First-principles data

1. Zr3ZnO in Cmcm, No. 63: r²SCAN, harmonic min. optical phonon freq. at Γ (DFT-r2SCAN, neg. if imag.) 103 cm^-1, highest Γ-point phonon frequency without LO-TO splitting (r2SCAN) 428 cm^-1, r2SCAN minimum phonon frequency ω_min over cell-doubling modes (< 0 if imaginary) 58 cm^-1, phonon ω_min (r2SCAN, negative if imaginary, else 0) 0 cm^-1, max. phonon freq. (r2SCAN) 428 cm^-1, average phonon frequency (r2SCAN) 209 cm^-1
2. Ba5SiI4 in I4/m: r²SCAN, harmonic min. optical phonon freq. at Γ (DFT-r2SCAN, neg. if imag.) 38 cm^-1, highest Γ-point phonon frequency without LO-TO splitting (r2SCAN) 213 cm^-1, r2SCAN minimum phonon frequency ω_min over cell-doubling modes (< 0 if imaginary) 19 cm^-1, phonon ω_min (r2SCAN, negative if imaginary, else 0) 0 cm^-1, max. phonon freq. (r2SCAN) 214 cm^-1, average phonon frequency (r2SCAN) 83 cm^-1
3. Ba2ZnAs2 in Ibam, No. 72: r²SCAN, harmonic min. optical phonon freq. at Γ (DFT-r2SCAN, neg. if imag.) 64 cm^-1, highest Γ-point phonon frequency without LO-TO splitting (r2SCAN) 193 cm^-1, r2SCAN minimum phonon frequency ω_min over cell-doubling modes (< 0 if imaginary) 31 cm^-1, phonon ω_min (r2SCAN, negative if imaginary, else 0) 0 cm^-1, max. phonon freq. (r2SCAN) 202 cm^-1, average phonon frequency (r2SCAN) 110 cm^-1
4. Sc2BiO in P4/nmm: r²SCAN+rVV10, harmonic min. optical phonon freq. at Γ (DFT-r2SCAN, neg. if imag.) 55 cm^-1, highest Γ-point phonon frequency without LO-TO splitting (r2SCAN) 429 cm^-1, r2SCAN minimum phonon frequency ω_min over cell-doubling modes (< 0 if imaginary) 32 cm^-1, phonon ω_min (r2SCAN, negative if imaginary, else 0) 0 cm^-1, max. phonon freq. (r2SCAN) 430 cm^-1, average phonon frequency (r2SCAN) 220 cm^-1